Simulation summary

With r²SCAN+U, we obtain for spinel Ni3O4 a total magnetic moment per atom of 0.00 μ_B/atom. With r2SCAN meta-GGA, we obtain for a (001) slab of FeAsP [Pmn2_1, no. 31] (NSP calculation) a specific surface energy of 1.60 J/m². With r2SCAN meta-GGA, we obtain for Ga2SrSi2O8 [C2/c, no. 15] (remark: without LO-TO splitting) a highest-frequency Γ mode without LO–TO splitting of 1080 cm⁻¹. With r²SCAN+U and HSE06, we obtain for spiroffite (Mn2Te3O8) a clamped-ion dielectric permittivity ε(∞) of 3.75, an ε_ion of 12.9, a refractive index n of 1.94, a birefringence magnitude of 0.210, an optical reflectivity at photon energies below E_g of 0.102 and an electronic polarisability of 23.6 Å³ per formula unit.